Calculated properties

Crystal & Space group & System & Theory & Remark & Result \\
\hline
InGa$_{4}$NAs$_{4}$ & R3m, No. 160 & neutral point defect $\mathrm{V_{N}}$, 40-atom cell & SCAN+rVV10 & doubtful: the moment doesn't fit the electron count, so bands are partly filled on this k-mesh & net spin moment of the cell 0.777 μB; largest spin moment on one atom 0.064 μB \\
B2 TaRu(110) slab & - & outermost layer TaRu, subsurface TaRu & r2SCAN & - & tensile surface stress averaged over directions 5.4 N/m \\
body-centered cubic niobium(110) on a monoclinic scandium tantalate (010) substrate & - & - & r2SCAN+rVV10 & this method failed a lab check: work of separation & work of separation 1.95 J/m² \\
Gd$_{2}$VAsO$_{8}$ & Pmma, No. 51 & 2 + 2 superlattice & PBEsol & - & mean distance from As to its 4 nearest neighbours 1.697 Å \\
MgCd$_{4}$Te$_{5}$ & R3m, No. 160 & - & r2SCAN and r2SCAN+rVV10 & signs depend on the cell's orientation & ions' part of the Pockels coefficient (r33) 0.47 pm/V; ions' part of the Pockels coefficient (r22) -0.51 pm/V; ions' part of the Pockels coefficient (r13) -0.46 pm/V; ions' part of the Pockels coefficient (r51) -0.37 pm/V \\
chalcopyrite MgSiP2 & I-42d & holes & PBEsol on HSE06 bands + spin-orbit coupling & - & drift mobility at 300 K 260 cm²/(V s); weighted mobility at 300 K 84 cm²/(V s); diffusion coefficient at 300 K 6.7 cm²/s; momentum relaxation time at 300 K 77 fs; acoustic branches share of resistance to nearest 5 percent 10; conductivity mass at 300 K 0.52 m_e \\
YWN3 & C2/c & - & r2SCAN & - & elongation of the equilibrium shape 1.25; flatness of the equilibrium shape 1.201; share of the equilibrium shape on its main form of face 52 %; mean surface energy of the equilibrium shape 1.26 J/m²; formation energy of a 5 nm particle -1.045 eV per atom; sphericity of the equilibrium shape 0.88 \\
S1 Se1 Te2 V2 & R3m, #160 & - & rVV10 & - & magnetic moment 0.3 μB/atom \\
V$_{2}$MoCr$_{3}$ & Cmmm, No. 65 & - & r2SCAN & - & field gradient Vzz (V) -0.23 ×10²¹ V/m²; field gradient's asymmetry (V) 0.34; quadrupole coupling size (V) 0.285 MHz; highest NQR line (V) 0.060 MHz; field gradient Vzz (Mo) 0.53 ×10²¹ V/m²; field gradient's asymmetry (Mo) 0.45 \\
B$_{4}$C & Cm, No. 8 & carbon 1s core state, reference: graphite, in space group 194 & r2SCAN & - & binding energy from the valence band top 282.44 eV; binding energy shift -1.96 eV; initial state part of the shift -2.09 eV; screening part of the shift 0.13 eV \\
Ag$_{2}$NiPdO$_{4}$ & P2/m, No. 10 & - & r2SCAN+U & - & shear modulus 37.6 GPa; Young's modulus 104 GPa; Poisson ratio 0.38; density 7.41 g/cm³; hydrostatic bulk modulus 140 GPa; universal anisotropy index 5.0 \\
K$_{3}$Ca(PO$_{4}$)$_{2}$ & C2/m, No. 12 & - & r2SCAN & - & other spins edge below the valence band top 0.08 eV; other spins edge above the conduction band bottom 5.20 eV \\
Pt$_{5}$Al & Cmmm, No. 65 & - & PET-OMAD-S (machine-learned potential) & - & bulk modulus 247 GPa \\
ZrTi$_{2}$Pt$_{3}$Si$_{3}$ & P3m1, No. 156 & -2% biaxial strain in the (0001) plane & PBEsol & - & lowest optical phonon at the zone centre (negative if imaginary) 77.26 cm⁻¹; mean electronic relative permittivity 17.57; long-wavelength refractive index (mean over directions) 4.192 \\
Sc$_{2}$RuGa$_{3}$ & R$\bar{3}$m, No. 166 & - & r2SCAN & - & states at the Fermi level 0.61 per eV per atom \\
Ti$_{6}$Co$_{5}$Rh & Immm, No. 71 & - & r2SCAN & - & bulk modulus 168 GPa \\
orthorhombic YGe$_{3}$(010) deposited on rhombohedral molybdenum disulfide (0001) & - & - & r2SCAN+rVV10 with HSE06 band edges & this method failed a lab check: a barrier's change between two metals on one substrate & electron barrier 0.44 eV; hole barrier 0.97 eV \\
PbSn$_{3}$Te$_{4}$ & Pm$\bar{3}$m, No. 221 & - & r2SCAN + spin-orbit coupling & The undoped crystal's own electrons and holes change the coefficient by 10 μV/K or more up to 10¹⁹ per cm³ at 300 K, up to 10¹⁹ at 600 K and up to 10²⁰ at 900 K, and the second set's often at heavier doping and lower temperature too. Those values hang on the overlap, and on giving electrons and holes the same relaxation time. r2SCAN can close a real gap. HSE06 gives these bands no gap & undoped Seebeck coefficient (300 K) 0 μV/K; undoped Seebeck coefficient (600 K) 58 μV/K; undoped Seebeck coefficient (900 K) 96 μV/K \\
Ti$_{3}$Co$_{2}$Ga$_{3}$ & P6$_{3}$/mcm, No. 193 & - & PBEsol & - & shear modulus 51 GPa; Young's modulus 137 GPa \\
Ir$_{2}$AgZn$_{3}$ & Cmmm, No. 65 & - & r2SCAN & - & absorption of a small sphere in water (400 to 700 nm) 18 μm²/μm³; absorption of a small sphere in water (700 to 1350 nm) 5.1 μm²/μm³ \\
KIrH$_{2}$Cl$_{8}$ & P$\bar{1}$, No. 2 & - & r2SCAN+rVV10 & - & electron mass (at 2° from b) 2.3 m_e; electron mass (at 20° from [10−1]) 40 m_e \\
Cs$_{3}$(P$_{2}$O$_{2}$F$_{10}$)(PF$_{6}$) & P$\bar{1}$, No. 2 & - & r2SCAN+rVV10 & - & density 3.80 g/cm³; energy above competing phases 67 meV/atom; cohesive energy 4.22 eV/atom \\
LiSmEu2O4 & Pnma & - & r2SCAN & - & mean phonon frequency (Li) 492 cm-1; mean phonon frequency (Sm) 143 cm-1; mean phonon frequency (Eu) 103 cm-1; mean phonon frequency (O) 330 cm-1 \\
Ba$_{2}$SnGe$_{2}$ & Cmmm, No. 65 & - & r2SCAN & - & field gradient Vzz (Ge) -8.44 ×10²¹ V/m²; field gradient's asymmetry (Ge) 0.24; quadrupole coupling size (Ge) 40.0 MHz; highest NQR line (Ge) 6.64 MHz \\
trigonal silica(01$\bar{1}$1) on a trigonal zirconium diselenide (0001) substrate & - & - & r2SCAN+rVV10 & - & shortest distance across 2.03 Å \\
Ag$_{2}$ZnSiTe$_{4}$ & I$\bar{4}$, No. 82 & temperature: 300 & Boltzmann equation in the hybrid HSE06 & - & mean lattice thermal conductivity at 300 K by the Boltzmann equation in HSE06 1.40 W/(m K); lattice thermal conductivity in its worst direction at 300 K by the Boltzmann equation in HSE06 1.38 W/(m K); ratio of the best direction's lattice thermal conductivity to the worst's at 300 K by the Boltzmann equation in HSE06 1.03; mean width of the phonons, as a share of their frequency, at 300 K by the Boltzmann equation in HSE06 3.55 %; share of the lattice thermal conductivity that is tunnelling between modes at 300 K by the Boltzmann equation in HSE06 6.21 % \\
Ca$_{2}$Pt$_{2}$Ga & C2/c, No. 15 & - & r2SCAN & - & elastic constant (C44) 30.4 GPa; elastic constant (C55) 43.2 GPa; elastic constant (C66) 46.5 GPa; elastic constant (C15) -16.1 GPa; elastic constant (C25) 4.6 GPa; elastic constant (C35) -14.4 GPa \\
CaMg$_{2}$Pt(100) slab & Pnma, No. 62 & outermost layer Ca, subsurface Pt & r2SCAN & - & tensile surface stress averaged over directions 0.2 N/m \\
(NO)(BrF4) & I4cm & - & r2SCAN+rVV10 & - & formation energy -0.8 eV/atom \\
Cu$_{2}$In$_{2}$SeS$_{3}$ & C2, No. 5 & - & HSE06 + spin-orbit coupling & - & undoped Seebeck coefficient (best conducting, 600 K) -618 μV/K; undoped Seebeck coefficient (best conducting, 900 K) -393 μV/K; undoped Seebeck coefficient (second, 600 K) -599 μV/K; undoped Seebeck coefficient (second, 900 K) -385 μV/K; undoped Seebeck coefficient (third, 600 K) -602 μV/K; undoped Seebeck coefficient (third, 900 K) -370 μV/K \\
Lu$_{2}$S$_{2}$Te & Immm, No. 71 & - & PET-OMat-S (machine-learned potential) & - & shear modulus (Hill average) 26.26 GPa; Young's modulus (Hill average) 66.95 GPa; Poisson's ratio (Hill average) 0.275; longitudinal speed of sound in a polycrystal 3.656 km/s; transverse speed of sound in a polycrystal 2.038 km/s; elastic Debye temperature 221.3 K \\
Ti$_{5}$GaGe$_{3}$ & P6$_{3}$/mcm, No. 193 & - & r2SCAN & - & mean Bader basin volume (Ti) 11.2 Å³; mean Bader basin volume (Ge) 22.4 Å³; mean Bader basin volume (Ga) 17.3 Å³ \\